Computed values

## gamma-titanium aluminide
PBE results
electronic density of states near the Fermi level (within about 0.2 eV): 0.897 states/eV per atom
average electron speed at the Fermi level: 3.699 10⁵ m/s

## Y2C (R-3m), -1% biaxial strain in the (0001) plane
PBE results
electronic density of states near the Fermi level (within about 0.2 eV): 0.884 states/eV per atom
average electron speed at the Fermi level: 2.266 10⁵ m/s
energy relative to the unstrained structure: 2.862 meV atom⁻¹
mean in-plane normal stress in the tension-positive convention: -1.902 GPa